tetragonal tin(110) on a hexagonal yttrium disilicide (10-11) substrate, lattice match 4 / r²SCAN+rVV10 / work of separation: 1.09 J/m² / shortest distance across: 2.64 Å / contact potential: 0.407 eV